First-principles data

Within r2SCAN meta-GGA, hexagonal TiMnS₂ (P6̄m2) is found to have a unit cell volume (4 atoms) of 63.48 Å³.
In3AlAs4 (P-4m2) was studied in DFT (PBEsol), where its volume of the unit cell equals 214.1 Å³ and its number of atoms in the cell equals 8.